Computed values

r2SCAN meta-GGA predicts that the KAgMo6S6(12-30) surface (space group P-6) (remark: perhaps lowered by a distortion) has a specific surface energy of 0.25 J/m².